Simulation summary

Calculations on ScSiBi4 [P2/c] with r²SCAN+rVV10 yield a magnetic moment per formula unit of 0.00 μB.